Simulation summary

Calculations on Sr2RhN2 in I4/mmm, #139 with DFT (r2SCAN) yield a net moment of 1.03 μB/formula unit.
Calculations on NaMgAlIrO6 in R3, #146 with r2SCAN+rVV10 (remark: the magnetic order is undecided) yield a total spin moment of 0.00 μB/formula unit.
With DFT (r2SCAN), we obtain for Ca2CoCuO4 in Cmmm, #65 (remark: doubtful; another spin order may be lower) a total spin moment per formula unit of 2.01 μB.
With DFT (r2SCAN), we obtain for ScMgNi5 in R3m, #160 (remark: the magnetic order is undecided) a magnetic moment of 0.65 μB per formula unit.
With DFT (r2SCAN), we obtain for Cu3BSe3 in R3, #146 a M_tot per f.u. of 0.00 Bohr magnetons.
With DFT (r2SCAN), we obtain for Zr2NbC3 in Fddd, #70 a total magnetic moment of 0.00 μB per formula unit.
Calculations on NaHg in Pm-3m, #221 with r2SCAN+rVV10 yield a net moment per formula unit of 0.00 μB.
With r2SCAN+rVV10, we obtain for Mo13N24 in R-3m, #166 a net magnetic moment of 0.00 μB per formula unit.